Computed values

LiNiVO4 in P4_322 | r2SCAN+U, from the elastic constants | longitudinal sound speed of a polycrystal: 7.29 km/s | shear sound speed of a polycrystal: 4.08 km/s | Debye temperature from the elastic constants: 631 K
CsRb5BaSi8O20 in Pm | r2SCAN, from the elastic constants | longitudinal sound speed of a polycrystal: 4.35 km/s | shear sound speed of a polycrystal: 2.39 km/s | Debye temperature from the elastic constants: 300 K